ScMg3Pd6 in P21/m, No. 11 / DFT (r2SCAN) / distance to the convex hull: 40 meV per atom / cohesive energy: 4.11 eV atom⁻¹ / electronic DOS g(E_F): 0.26 per eV per atom / γ_band: 6.1 mJ/(mol K²) / density: 7.95 g/cm^3
Ni6In2N in P4/mmm, No. 123 / DFT (r2SCAN) / distance to the convex hull: 38 meV per atom / cohesive energy: 4.26 eV atom⁻¹ / electronic DOS g(E_F): 0.70 per eV per atom / γ_band: 14.85 mJ/(mol K²) / density: 9.20 g/cm^3
Co2Pd2Ni5 in C2/m, No. 12 / PBEsol+DMFT / Sommerfeld constant: 266.31 mJ/(mol K²)
ZrTiFeAl3 in R3m, No. 160 / PBEsol+DMFT / Sommerfeld constant: 28.512 mJ/(mol K²)
ZnPd2Se3 in P-3m1, No. 164 / DFT (r2SCAN) / distance to the convex hull: 173 meV per atom / cohesive energy: 3.25 eV atom⁻¹ / electronic DOS g(E_F): 0.11 per eV per atom / γ_band: 1.62 mJ/(mol K²) / density: 7.31 g/cm^3
InAsS4 in I-4 / r2SCAN+rVV10 / vibrational entropy at 50 K: 27.0 J/(mol K) / vibrational entropy at 100 K: 69.6 J/(mol K) / vibrational entropy at 200 K: 138.6 J/(mol K) / vibrational entropy at 298 K: 189.6 J/(mol K) / vibrational entropy at 600 K: 287.4 J/(mol K) / vibrational entropy at 1000 K: 362.4 J/(mol K)
MgTi3O6 in R3, No. 146 / r2SCAN+DMFT at 600 K / share of the density of states projected onto magnetic ions at the poorer gap edge in dynamical mean-field theory (0 if there is no gap or a wide band sets it): 0.00 % / electronic heat capacity coefficient by DMFT: 36 mJ/(mol K²)
ordered TiBr1.5Cl0.5I in Pm, No. 6 / PBEsol+DMFT / Sommerfeld constant: 19.352 mJ/(mol K²)
Ba3Ag2Sb4 in C2/m, No. 12 / r2SCAN+rVV10 / distance to the convex hull: 67 meV per atom / cohesive energy: 3.54 eV atom⁻¹ / electronic DOS g(E_F): 0.13 per eV per atom / γ_band: 2.70 mJ/(mol K²) / density: 6.26 g/cm^3 / ΔH_f (incl. SOC): -0.853 eV atom⁻¹
K6MgCl8 in Fm-3m, No. 225 / r2SCAN, harmonic / r2SCAN ratio of the top to the bottom of the first phonon gap (1 if gapless): 1.14 / ZPVE (r²SCAN): 24.7 meV per atom / vibrational entropy S_vib at 298 K (r2SCAN): 580 J/(mol K)
B2 RhAl in Pm-3m, No. 221, ε_biax = -3% in the (110) plane / PBEsol+DMFT / Sommerfeld constant: 1.236 mJ/(mol K²)
Zr2TiAu in P4/mmm, No. 123 / PBEsol+DMFT / Sommerfeld constant: 9.840 mJ/(mol K²)
RbCeTe2 in R-3m, No. 166 / r2SCAN+rVV10 / isochoric heat capacity C_V at T = 50 K: 60.4 J/(mol K) / isochoric heat capacity C_V at T = 100 K: 86.4 J/(mol K) / isochoric heat capacity C_V at T = 200 K: 96.0 J/(mol K) / isochoric heat capacity C_V at T = 298 K: 98.0 J/(mol K) / isochoric heat capacity C_V at T = 600 K: 99.2 J/(mol K) / isochoric heat capacity C_V at T = 1000 K: 99.6 J/(mol K)
Sc2Ir2Al in Immm, No. 71 / DFT (r2SCAN) / distance to the convex hull: 54 meV per atom / cohesive energy: 6.21 eV atom⁻¹ / electronic DOS g(E_F): 0.40 per eV per atom / γ_band: 4.75 mJ/(mol K²) / density: 9.41 g/cm^3 / ΔH_f (incl. SOC): -1.021 eV atom⁻¹
Nb3Rh in Pm-3n / DFT (r2SCAN) / isochoric heat capacity C_V at T = 50 K: 25.2 J/(mol K) / isochoric heat capacity C_V at T = 100 K: 64.0 J/(mol K) / isochoric heat capacity C_V at T = 200 K: 88.0 J/(mol K) / isochoric heat capacity C_V at T = 298 K: 94.4 J/(mol K) / isochoric heat capacity C_V at T = 600 K: 98.4 J/(mol K) / isochoric heat capacity C_V at T = 1000 K: 99.2 J/(mol K)
ordered Sn0.5Ge0.5Te in Pm, No. 6 / r2SCAN+rVV10 / vibrational entropy at 50 K: 18.6 J/(mol K) / vibrational entropy at 100 K: 43.8 J/(mol K) / vibrational entropy at 200 K: 75.6 J/(mol K) / vibrational entropy at 298 K: 95.0 J/(mol K) / vibrational entropy at 600 K: 129.4 J/(mol K) / vibrational entropy at 1000 K: 155.0 J/(mol K)
VCrGaC in P63mc, No. 186 / PBEsol+DMFT / Sommerfeld constant: 8.764 mJ/(mol K²)
La2PdZnAs2O2 in P-4m2, No. 115, ε_biax = +2.4% in the (110) plane / PBEsol+DMFT / Sommerfeld constant: 10.376 mJ/(mol K²)
MgFe2RuC in P4/mmm, No. 123 / DFT (r2SCAN) / distance to the convex hull: 116 meV per atom / cohesive energy: 4.92 eV atom⁻¹ / electronic DOS g(E_F): 0.32 per eV per atom / γ_band: 3.70 mJ/(mol K²) / density: 6.75 g/cm^3
Ag3Mn2Br8 in C2/m / r2SCAN+U+rVV10 / distance to the convex hull: 79 meV per atom / electronic DOS g(E_F): 0.48 per eV per atom / γ_band: 14.8 mJ/(mol K²) / density: 4.86 g/cm^3
CoRhIr2 in I4/mmm, No. 139 / DFT (r2SCAN) / distance to the convex hull: 19 meV per atom / cohesive energy: 6.10 eV atom⁻¹ / electronic DOS g(E_F): 0.68 per eV per atom / γ_band: 6.44 mJ/(mol K²) / density: 16.88 g/cm^3 / ΔH_f (incl. SOC): -0.009 eV atom⁻¹
Co3Pt in Cmmm, No. 65 / DFT (r2SCAN) / distance to the convex hull: 96 meV per atom / cohesive energy: 4.99 eV atom⁻¹ / electronic DOS g(E_F): 0.72 per eV per atom / γ_band: 6.76 mJ/(mol K²) / density: 12.59 g/cm^3 / ΔH_f (incl. SOC): -0.019 eV atom⁻¹
Ca3Ni4Sn4 in I-43m, No. 217 / DFT (r2SCAN) / distance to the convex hull: 16 meV per atom / cohesive energy: 3.90 eV atom⁻¹ / electronic DOS g(E_F): 0.61 per eV per atom / γ_band: 15.8 mJ/(mol K²) / density: 5.99 g/cm^3 / ΔH_f (incl. SOC): -0.458 eV atom⁻¹
BaAg2Al6 in P4/mmm, No. 123 / DFT (r2SCAN) / distance to the convex hull: 76 meV per atom / cohesive energy: 3.38 eV atom⁻¹ / electronic DOS g(E_F): 0.29 per eV per atom / γ_band: 6.21 mJ/(mol K²) / density: 4.64 g/cm^3